tetragonal CaSmCoO$_4$ (I4mm, tetragonal) by mBJ (remark: 4f levels left out) → calculated difference between the lowest direct gap and the fundamental band gap in mBJ 0.25 eV
BaP2Se6Sr (P2_1, No. 4) by mBJ → calculated difference between the lowest direct gap and the fundamental band gap in mBJ 0.01 eV
orthorhombic thallium magnesium chloride (TlMgCl$_3$) (Pnma, orthorhombic) by mBJ → calculated difference between the lowest direct gap and the fundamental band gap in mBJ 0.25 eV